Calculated properties

H in an interstitial position (H_i) in Ba2 Bi1 O4 [P1] was studied in r2SCAN with HSE06 band edges (remark: further charges may be stable), where its (1−/1+) defect level above the top of the valence band equals 0.55 eV.

Zr-site B (B_Zr) in ordered Hf0.5Zr0.5O2 [P21] was studied in r2SCAN with HSE06 band edges, where its (2+/3+) defect level above the top of the valence band equals 1.05 eV and its (2+/3+) defect level below the bottom of the conduction band equals 4.66 eV.